Computed values

We ran r2SCAN on monoclinic Ca3Ga2Zn4 (space group C2/m) and found that its zz component of the Ga electric-field-gradient tensor in its principal axis system is 4.46 ×10²¹ V/m², its quadrupole asymmetry parameter for gallium is 0.18, its unsigned quadrupole coupling constant (QCC) of Ga is 18.4 MHz and its highest pure quadrupole resonance frequency of gallium is 9.26 MHz.
We ran r²SCAN+rVV10 on monoclinic ClLiO2Te (space group P2_1/m) and found that its zz component of the Li electric-field-gradient tensor in its principal axis system is -0.108 ×10²¹ V/m², its quadrupole asymmetry parameter for lithium is 0.99, its unsigned quadrupole coupling constant (QCC) of Li is 0.105 MHz, its highest pure quadrupole resonance frequency of lithium is 0.060 MHz, its zz component of the Te electric-field-gradient tensor in its principal axis system is -62.6 ×10²¹ V/m² and its quadrupole asymmetry parameter for tellurium is 0.22.